Computed values

With DFT (r2SCAN), we obtain for PtBi2(s) a ΔV/V on formation from the elements of -11.4 %, a formation enthalpy of -80.1 kJ/mol, an E(compound) − E(competing phases) of -26.4 kJ/mol, a Young's modulus (Y) of 96.9 GPa, an inverse volume compressibility of 90 GPa and a rigidity modulus of 37 GPa. Calculations on C6H3Li2N3O7 [P2_1] with r2SCAN+rVV10 yield a constant-volume heat capacity at 50 K of 57 J/(mol K), a constant-volume heat capacity at 100 K of 111 J/(mol K), a constant-volume heat capacity at 200 K of 193 J/(mol K), a constant-volume heat capacity at 298 K of 254 J/(mol K), a constant-volume heat capacity at 600 K of 380 J/(mol K) and a constant-volume heat capacity at 1000 K of 452 J/(mol K). With PBEsol+DMFT, we obtain for intermetallic Ti2CuAl3 [R-3m] ((11-20) in-plane biaxial strain of +2.25%) a Sommerfeld coefficient of 18.816 mJ/(mol K²). With DFT (r2SCAN), we obtain for ScAg2Sb (scandium silver antimonide) [P4/mmm] an E_hull of 165 meV/atom, a cohesive energy of the solid of 3.47 eV atom⁻¹, an electronic DOS g(E_F) of 0.28 per eV per atom, a bare Sommerfeld coefficient of 2.64 mJ/(mol K²), a mass density of 7.83 g/cc and a formation enthalpy with spin-orbit coupling of -0.394 eV atom⁻¹.